r2SCAN+rVV10 run on C12H8N4O14Pr2 (space group C2/c) finished: mdh* = 3.6 m0, Nv at 300 K = 1.7e+20 cm⁻³, VB1–VB2 splitting = 0.00 eV